DFT results

Crystal & Space group & System & Functional & Computed energy band gap [eV] \\
\hline
(010)-oriented BaO$_{3}$ surface & Aea2 & d$_{slab}$ = 14.3 Å & r²SCAN+D3(BJ) & 3.04 \\
Sc$_{3}$CoAl$_{3}$Ge$_{2}$ & P$\bar{6}$2m & +1% isotropic strain within the (10$\bar{1}$0) plane & r2SCAN & 0.00 \\
Sr3PoO6 & P21/c & - & r2SCAN & 2.42 \\
(10$\bar{1}$0)-oriented Sr$_{5}$Mg surface & R32 & d$_{slab}$ = 6.0 Å & r2SCAN & 0.00 \\
monoclinic fergusonite lutetium niobate & - & +0.8% [100] uniaxial strain & HSE06 & 5.27 \\
Cs$_{4}$Ag$_{3}$CaF$_{12}$ & Im$\bar{3}$m & - & r2SCAN & 0.00 \\
CsAm(SO4)2 & P-3 & - & HSE06 & 3.51 \\
La$_{3}$Ag$_{3}$Sb$_{4}$ & I$\bar{4}$3d & - & HSE06 & 0.82 \\
Cs2AgPuI6 & C2/m & - & r²SCAN+U & 1.58 \\
zirconium monofluoride & R$\bar{3}$m & - & HSE06 & 0.00 \\
BaRhPdSb2 & P4/nmm & - & r2SCAN & 0.00 \\
CaZn$_{3}$SeTe$_{3}$ & R3m & -0.8% isotropic strain within the (0001) plane & HSE06 & 2.25 \\